We ran HSE06 on tetragonal Ga2GeSb [I-42d, No. 122] and found that its theoretical band gap is 0.0 eV. We ran LMBJ on rhombohedral HgMgS2 [R3m, No. 160] and found that its theoretical band gap is 1.8 eV.